Q: What does TPSS give for CrNbCN (P4/mmm)?
A: The net magnetic moment μ is 0.00 μB/atom.

Q: What does HSE06+D3 give for ordered CdSe$_{0.2}$S$_{0.8}$ (R3m, no. 160)?
A: The net magnetic moment μ is 0.00 μB/atom.

Task: estimate the PBEsol result for Ni$_{2}$Sc$_{3}$Si$_{7}$ (Cmmm, no. 65).
Answer: net magnetic moment μ 0.00 μB/atom

Task: estimate the r2SCAN+U result for Cs$_{2}$KO$_{14}$Si$_{4}$U$_{2}$ (P2/m, no. 10).
Answer: net magnetic moment μ 0.04 μB/atom

Q: What does BLYP give for elpasolite Cl$_{6}$Cs$_{2}$FeNa (remark: in its own antiferromagnetic order)?
A: The net magnetic moment μ is 0.00 μB/atom.

Task: estimate the r2SCAN result for Fe3GeN (P-4m2).
Answer: net magnetic moment μ 0.00 μB/atom

Q: What does r2SCAN give for CoGaZr$_{3}$ (C2/m, no. 12)?
A: The net magnetic moment μ is 0.00 μB/atom.

Task: estimate the r2SCAN+rVV10 result for Pu$_{2}$Rb$_{2}$S$_{6}$U (C2/m, no. 12).
Answer: net magnetic moment μ 0.00 μB/atom

Q: What does r2SCAN give for BrCGd$_{2}$N$_{3}$ (Cmmm, no. 65)?
A: The net magnetic moment μ is 0.00 μB/atom.

Task: estimate the r2SCAN result for CoNi$_{2}$PdTe$_{6}$ (R3, no. 146).
Answer: net magnetic moment μ 0.00 μB/atom

Task: estimate the r2SCAN result for the (0001) surface of Co$_{3}$Cr (P6$_{3}$/mmc, no. 194) (7.8 Å film) (remark: doubtful).
Answer: net magnetic moment μ 0.90 μB/atom

Task: estimate the r2SCAN+rVV10 result for O$_{4}$Rb$_{2}$W (C2/m, no. 12).
Answer: net magnetic moment μ 0.00 μB/atom

Task: estimate the r2SCAN result for B5BaNO7 (P21).
Answer: net magnetic moment μ 0.00 μB/atom

Q: What does r2SCAN give for Sr2ZnNpS5 (Cmc21)?
A: The net magnetic moment μ is 0.00 μB/atom.

Task: estimate the r2SCAN result for Co$_{4}$Ti$_{5}$W (P4/mmm, no. 123).
Answer: net magnetic moment μ 0.30 μB/atom

Q: What does PBEsol give for FeGe$_{4}$La$_{2}$ (Amm2, no. 38)?
A: The net magnetic moment μ is 0.25 μB/atom.

Q: What does r2SCAN give for Co$_{2}$PtW (Fm$\bar{3}$m, no. 225)?
A: The net magnetic moment μ is 0.00 μB/atom.

Q: What does r2SCAN give for Ni$_{2}$Ru$_{5}$Sn$_{4}$ (P3m1, no. 156)?
A: The net magnetic moment μ is 0.25 μB/atom.

Task: estimate the r2SCAN result for Mn$_{3}$P$_{4}$Rh$_{3}$Sc (P$\bar{6}$m2, no. 187).
Answer: net magnetic moment μ 0.00 μB/atom

Q: What does r2SCAN give for B$_{8}$Na$_{4}$Ta$_{3}$ (P$\bar{3}$m1, no. 164)?
A: The net magnetic moment μ is 0.00 μB/atom.

Q: What does r2SCAN give for Al$_{3}$Sc$_{3}$Zr$_{2}$ (Immm, no. 71)?
A: The net magnetic moment μ is 0.00 μB/atom.

Task: estimate the r2SCAN+U result for K2NiF4-type MnO$_{4}$Sr$_{2}$.
Answer: net magnetic moment μ 0.00 μB/atom

Task: estimate the r2SCAN result for CsSe$_{6}$Ta$_{3}$ (P$\bar{6}$2m, no. 189).
Answer: net magnetic moment μ 0.00 μB/atom

Task: estimate the PBEsol result for Co$_{2}$FePb (Fm$\bar{3}$m, no. 225).
Answer: net magnetic moment μ 1.41 μB/atom

Task: estimate the r2SCAN result for Fe9P (P63/mmc).
Answer: net magnetic moment μ 2.29 μB/atom

Q: What does r2SCAN give for PPtTi (Pnma, no. 62)?
A: The net magnetic moment μ is 0.00 μB/atom.

Task: estimate the HSE06+D3 result for ClNbS$_{5}$W$_{2}$ (Pm, no. 6).
Answer: net magnetic moment μ 0.00 μB/atom

Q: What does r2SCAN give for the (110) surface of Co$_{4}$MnPd (P2/m, no. 10) (6.6 Å film)?
A: The net magnetic moment μ is 2.01 μB/atom.

Task: estimate the r2SCAN+U+rVV10 result for Br6Cl2CoNa6 (R-3m).
Answer: net magnetic moment μ 0.00 μB/atom

Task: estimate the r2SCAN result for BaIn$_{2}$Sb$_{2}$Sn$_{2}$ (R$\bar{3}$m, no. 166).
Answer: net magnetic moment μ 0.00 μB/atom

Q: What does r2SCAN+rVV10 give for Sr2Ag2Hg2Nb3O10 (Cmmm)?
A: The net magnetic moment μ is 0.00 μB/atom.

Q: What does r2SCAN give for F$_{6}$Li$_{2}$Mo (P312, no. 149) (-1% biaxial strain in the (0001) plane)?
A: The net magnetic moment μ is 0.22 μB/atom.